Computed values

crystal, symmetry, system, functional, result
ZnBeTe2, Cm, at 600 K, r2SCAN+rVV10, κ_lat (a axis) 6.8 W/m-K; κ_lat (b axis) 7.9 W/m-K; lattice thermal conductivity κl in the c direction 6.6 W/m-K
Sr2YGaTe5(100), Cmc21, "terminated by a half layer of Sr2YGaTe5, with Sr2YGaTe5 beneath", r2SCAN+rVV10, direction-averaged surface stress (tensile positive) 0.2 N/m